Simulation summary

HSE06 + spin-orbit coupling predicts that the AlAs1−xSbx (x = 0.625)/In0.6875Al0.1875Ga0.125As heterojunction on a (001) GaAs0.1875Sb0.8125 substrate has an electron barrier from the first layer into the second of -0.886 eV, a hole barrier from the first layer into the second of 0.108 eV, a calculated first layer's gap of 1.433 eV and a calculated second layer's gap of 0.656 eV.
HSE06 + spin-orbit coupling predicts that the Ge/Si0.375Ge0.53125Sn0.09375 heterojunction on a (001) Ge substrate has an electron barrier from the first layer into the second of -0.0720 eV, a hole barrier from the first layer into the second of 0.139 eV, a calculated first layer's gap of 0.716 eV and a calculated second layer's gap of 0.783 eV.
HSE06 + spin-orbit coupling predicts that the In0.1875Al0.6875Ga0.125N/GaN heterojunction on a (10−10) Mg0.3125Zn0.6875O substrate has an electron barrier from the first layer into the second of -0.202 eV, a calculated first layer's gap of 3.590 eV and a calculated second layer's gap of 3.052 eV.
HSE06 + spin-orbit coupling gives the Hg0.4375Mg0.5625S0.75Se0.25/HgxCd1−xS (x = 0.1875) heterojunction on a (110) Hg0.0625Cd0.9375S substrate an electron barrier from the first layer into the second of -0.205 eV, a hole barrier from the first layer into the second of -0.033 eV, a calculated first layer's gap of 1.974 eV and a calculated second layer's gap of 1.737 eV.
a dielectric-dependent hybrid + spin-orbit coupling predicts that the BaHfxTi1−xO3 (x = 0.75)/BaxPb1−xSnO3 (x = 0.5) heterojunction on a (001) Ba0.5Pb0.5SnO3 substrate (remark: this method failed a lab check: barrier for electrons) has an electron barrier from the first layer into the second of -1.402 eV.
HSE06 + spin-orbit coupling predicts that the In0.8125Al0.125Ga0.0625As/AlAs1−xSbx (x = 0.8125) heterojunction on a (001) InAs substrate has an electron barrier from the first layer into the second of 1.136 eV, a hole barrier from the first layer into the second of -0.136 eV, a calculated first layer's gap of 0.472 eV and a calculated second layer's gap of 1.472 eV.
HSE06 + spin-orbit coupling predicts that the In0.125Ga0.875As0.125Sb0.875/In0.1875Al0.5625Ga0.25Sb heterojunction on a (001) GaSb substrate has an electron barrier from the first layer into the second of 0.627 eV, a hole barrier from the first layer into the second of 0.152 eV, a calculated first layer's gap of 0.404 eV and a calculated second layer's gap of 1.18 eV.
HSE06 + spin-orbit coupling gives the InxGa1−xP (x = 0.125)/In0.125Ga0.875As0.75P0.25 heterojunction on a (001) Al0.5Ga0.5P substrate an electron barrier from the first layer into the second of -0.068 eV, a hole barrier from the first layer into the second of -0.557 eV, a calculated first layer's gap of 2.135 eV and a calculated second layer's gap of 1.510 eV.
a dielectric-dependent hybrid + spin-orbit coupling gives the β-Al0.25In0.5Ga1.25O3/β-(AlxGa1−x)2O3 (x = 0.625) heterojunction on a (010) β-Ga2O3 substrate an electron barrier from the first layer into the second of 1.57 eV, a calculated first layer's gap of 4.58 eV and a calculated second layer's gap of 6.37 eV.
HSE06 + spin-orbit coupling predicts that the MgTe/ZnxCd1−xTe (x = 0.0625) heterojunction on a (001) CdTe substrate has an electron barrier from the first layer into the second of -0.980 eV, a hole barrier from the first layer into the second of -0.686 eV, a calculated first layer's gap of 2.935 eV and a calculated second layer's gap of 1.268 eV.
HSE06 + spin-orbit coupling gives the InP/In0.9375Al0.0625As0.4375P0.5625 heterojunction on a (001) InP substrate an electron barrier from the first layer into the second of -0.118 eV, a hole barrier from the first layer into the second of -0.233 eV, a calculated first layer's gap of 1.38 eV and a calculated second layer's gap of 1.03 eV.
HSE06 + spin-orbit coupling gives Al0.75Ga0.25As/Al0.4375Ga0.5625As on GaAs(001) an electron barrier from the first layer into the second of 0.138 eV, a hole barrier from the first layer into the second of -0.183 eV, a calculated first layer's gap of 1.961 eV and a calculated second layer's gap of 1.916 eV.
HSE06 + spin-orbit coupling predicts that the GaAs1−xSbx (x = 0.5)/InxAl1−xAs (x = 0.4375) heterojunction on a (001) In0.9375Ga0.0625P substrate has an electron barrier from the first layer into the second of 0.0812 eV, a hole barrier from the first layer into the second of 0.730 eV, a calculated first layer's gap of 0.765 eV and a calculated second layer's gap of 1.58 eV.
HSE06 + spin-orbit coupling gives the AlxGa1−xN (x = 0.875)/AlN heterojunction on a (0001) AlN substrate an electron barrier from the first layer into the second of 0.272 eV, a calculated first layer's gap of 5.327 eV and a calculated second layer's gap of 5.636 eV.
HSE06 + spin-orbit coupling gives the GaAs1−xSbx (x = 0.6875)/In0.0625Al0.875Ga0.0625As heterojunction on a (001) In0.2325Ga0.7675As substrate an electron barrier from the first layer into the second of -0.0832 eV, a hole barrier from the first layer into the second of 1.22 eV, a calculated first layer's gap of 0.731 eV and a calculated second layer's gap of 1.87 eV.
HSE06 + spin-orbit coupling gives the AlxGa1−xP (x = 0.125)/Al0.75Ga0.25P0.6875Sb0.3125 heterojunction on a (001) AlAs0.25P0.75 substrate an electron barrier from the first layer into the second of -0.243 eV, a hole barrier from the first layer into the second of -0.654 eV, a calculated first layer's gap of 2.040 eV and a calculated second layer's gap of 1.143 eV.
HSE06 + spin-orbit coupling predicts that the Mg0.375Cd0.125Zn0.5O/CdxZn1−xO (x = 0.125) heterojunction on a (10−10) Cd0.125Zn0.875O substrate has an electron barrier from the first layer into the second of -0.465 eV, a calculated first layer's gap of 2.96 eV and a calculated second layer's gap of 2.13 eV.
HSE06 + spin-orbit coupling gives Al0.125Ga0.875Sb/AlSb on InAs(110) an electron barrier from the first layer into the second of 0.249 eV, a hole barrier from the first layer into the second of 0.372 eV, a calculated first layer's gap of 0.741 eV and a calculated second layer's gap of 1.36 eV.
HSE06 + spin-orbit coupling predicts that the In0.5625Al0.4375As0.5625P0.4375/GaAs1−xSbx (x = 0.1875) heterojunction on a (001) In0.3125Ga0.6875As substrate has an electron barrier from the first layer into the second of -0.288 eV, a hole barrier from the first layer into the second of -0.636 eV, a calculated first layer's gap of 1.751 eV and a calculated second layer's gap of 0.827 eV.
a dielectric-dependent hybrid + spin-orbit coupling gives the AgNbO3/SrTiO3 heterojunction on a (001) SrTiO3 substrate (remark: this method failed a lab check: barrier for electrons) an electron barrier from the first layer into the second of 0.667 eV.
a dielectric-dependent hybrid + spin-orbit coupling predicts that the β-(AlxIn1−x)2O3 (x = 0.75)/β-(AlxGa1−x)2O3 (x = 0.375) heterojunction on a (010) β-Ga2O3 substrate has an electron barrier from the first layer into the second of -0.042 eV, a calculated first layer's gap of 6.079 eV and a calculated second layer's gap of 5.781 eV.
HSE06 + spin-orbit coupling predicts that In0.875Ga0.125As0.375Sb0.625/InSb on In0.625Ga0.375Sb(001) (remark: a layer has next to no gap) has an electron barrier from the first layer into the second of 0.416 eV, a hole barrier from the first layer into the second of -0.212 eV, a calculated first layer's gap of -0.090 eV and a calculated second layer's gap of 0.113 eV.
HSE06 + spin-orbit coupling gives the ZnS1−xTex (x = 0.75)/Hg0.1875Cd0.5Mg0.3125S0.5Se0.5 heterojunction on a (001) InP substrate an electron barrier from the first layer into the second of -0.973 eV, a hole barrier from the first layer into the second of 1.01 eV, a calculated first layer's gap of 1.82 eV and a calculated second layer's gap of 1.86 eV.
HSE06 + spin-orbit coupling gives the CdxMg1−xS (x = 0.5625)/Al0.1875Ga0.8125As0.75P0.25 heterojunction on a (110) Ge substrate (remark: this method failed a lab check: barrier for electrons) an electron barrier from the first layer into the second of 0.427 eV.
HSE06 + spin-orbit coupling gives AlAs0.875Sb0.125/GaAs0.875Sb0.125 on AlAs0.875Sb0.125(001) an electron barrier from the first layer into the second of -0.269 eV, a hole barrier from the first layer into the second of -0.519 eV, a calculated first layer's gap of 1.745 eV and a calculated second layer's gap of 0.956 eV.
HSE06 + spin-orbit coupling gives the In0.6875Ga0.3125As0.75Sb0.25/InAs heterojunction on a (001) GaSb substrate an electron barrier from the first layer into the second of -0.082 eV, a hole barrier from the first layer into the second of 0.246 eV, a calculated first layer's gap of 0.098 eV and a calculated second layer's gap of 0.263 eV.
HSE06 + spin-orbit coupling predicts that InAs0.875P0.125/GaSb on GaSb(001) has an electron barrier from the first layer into the second of 0.823 eV, a hole barrier from the first layer into the second of -0.578 eV, a calculated first layer's gap of 0.344 eV and a calculated second layer's gap of 0.589 eV.
HSE06 + spin-orbit coupling gives Hg0.0625Mg0.9375Te/In0.8125Al0.1875Sb on CdS0.1875Te0.8125(110) (remark: this method failed a lab check: barrier for electrons) an electron barrier from the first layer into the second of -0.948 eV.
a dielectric-dependent hybrid + spin-orbit coupling predicts that the NaTaO3/SrHfxTi1−xO3 (x = 0.5) heterojunction on a (001) SrTiO3 substrate (remark: this method failed a lab check: barrier for electrons) has an electron barrier from the first layer into the second of 0.486 eV.
a dielectric-dependent hybrid + spin-orbit coupling predicts that the YAlxIn1−xO3 (x = 0.25)/SrxPb1−xTiO3 (x = 0.5) heterojunction on a (001) Sr0.5Pb0.5TiO3 substrate (remark: this method failed a lab check: barrier for electrons) has an electron barrier from the first layer into the second of -1.903 eV.
a dielectric-dependent hybrid + spin-orbit coupling gives the BiYO3/BaZrxHf1−xO3 (x = 0.75) heterojunction on a (001) BaZr0.75Hf0.25O3 substrate (remark: this method failed a lab check: barrier for electrons) an electron barrier from the first layer into the second of 0.448 eV.
a dielectric-dependent hybrid + spin-orbit coupling gives Ba0.5Pb0.5HfO3/Sr0.5Pb0.5Hf0.75Sn0.25O3 on Sr0.5Pb0.5Hf0.75Sn0.25O3(001) (remark: this method failed a lab check: barrier for electrons) an electron barrier from the first layer into the second of 0.178 eV.